Computed values

We ran r²SCAN on Cu3(AsO4)2 in P-1 and found that its highest phonon frequency is 912 cm-1, its highest longitudinal phonon frequency at gamma is 912 cm-1, its mean phonon frequency is 385 cm-1, its Debye temperature of the mean phonon frequency is 739 K, its widest phonon gap is 96 cm-1 and its zero point energy is 71.7 meV/atom.
We ran r²SCAN with HSE06 band edges on copper at an interstitial site (Cu_i) in Y2(CN2)3 in C2/m and found that its unpaired electrons (charge +2) is 1, its unpaired electrons (charge +1) is 0.00, its unpaired electrons (charge 0) is 1 and its unpaired electrons (charge -1) is 0.00.